crystal, symmetry, method, remark, result
Ga4 La3 Pt2, "C2/m, No. 12", r2SCAN, -, cell volume V (Z = 2) 407.7 Å³
B2 ZrCo, Pm-3m, HSEsol, not the ground state, cell volume V 32.93 Å³; number of atoms in the cell 2
CuAlCOCl4, P-1, PET-OMat-S+D3(BJ) (machine-learned potential), -, cell volume V (Z = 2) 367.4 Å³
Cu2 Mg1 Sn1 Te4, "Amm2, No. 38", r2SCAN, -, cell volume V (Z = 2) 480.5 Å³; volume per atom 30.03 Å³
Ag1 Au3 Li4 O4, "C2/m, No. 12", HSE06, -, cell volume V 306.0 Å³; number of atoms in the cell 24
Cs2 F12 Sc3 Tl1, "R3̄m, No. 166", r2SCAN, -, cell volume V (hexagonal axes) 1010 Å³; number of atoms in the cell 54; volume per atom 18.71 Å³
NiAu8, I4/mmm, SOGGA, -, cell volume V 288.9 Å³; number of formula units Z 2; volume per atom 16.05 Å³
LiMg, P-6m2, PET-OMAD-S (machine-learned potential), -, cell volume V (Z = 1) 41.76 Å³